Calculated properties

## OsP4 (osmium tetraphosphide) in C2/m, #12
r2SCAN results
formation energy: 0.02 eV per atom